{"formula": "spinel ZnCr2S4", "sg": "Fd-3m, no. 227", "case": "600 K", "xc": "r²SCAN", "cubic forces at classical thermal displacements percent of harmonic": 22, "four phonon percent of heat carrying phonons scattering": 9, "tunnelling percent of conductivity": 3}
{"formula": "monoclinic titanium hafnium niobium carbide (TiHf5NbC7)", "sg": "Cm, no. 8", "case": "point defect V_C⁰ (site 5 of 7), pure-element reservoirs, 42-atom supercell", "xc": "r²SCAN", "formation energy [eV]": 1.49}
{"formula": "WMoO4", "sg": "Cmmm", "case": "at 600 K", "xc": "r2SCAN+U", "lattice thermal conductivity [W/(m K)]": 17, "isotopically pure lattice thermal conductivity [W/(m K)]": 18, "lattice thermal conductivity in 100 nm grains [W/(m K)]": 12, "lattice thermal diffusivity [mm²/s]": 5.4, "isochoric heat capacity [MJ/(m³ K)]": 3.23, "heat capacity weighted anharmonic linewidth percent of frequency": 2.1}
{"formula": "MgHF3", "sg": "P21/m", "xc": "r2SCAN+rVV10", "exfoliation energy [meV/Å²]": 14.5, "exfoliation energy [meV/atom]": 31, "layer ionisation energy [eV]": 10.24, "layer electron affinity [eV]": 1.65}
{"formula": "trigonal intermetallic RuCu2Ag", "sg": "P3m1, no. 156", "xc": "r²SCAN", "lowest optical phonon at the zone centre (negative if imaginary) [cm⁻¹]": 60.32}
{"formula": "AuGeP", "sg": "C2", "xc": "r²SCAN", "electron effective mass [m_e]": 0.26}
{"formula": "β-Si3N4", "case": "point defect Ce_Si", "xc": "DD-RSH-CAM", "emission width at 300 K (hole capture at charge -1) [eV]": 0.72}
{"formula": "defect chalcopyrite HgIn2Se4", "xc": "rVV10", "lattice constant a [Å]": 5.964, "lattice constant c [Å]": 11.791, "lab value": "a = 5.764, c = 11.8 Å (defect chalcopyrite, 298 K)"}